DFT results

| crystal | symmetry | case | theory | result |
|---|---|---|---|---|
| trigonal Bi2Mg2Ba | P-3m1, No. 164 | temperature: 300, bands: hse06, carriers: electrons, doping: 19 | phonons at Γ and the response to a field (r²SCAN) | total (electronic + ionic) dielectric constant passed to AMSET 16.4; effective phonon energy for polar optical scattering 18 meV |
| NaLiNb2O6 | R3 | - | HSE06@PBE | computed energy gap 5.07 eV |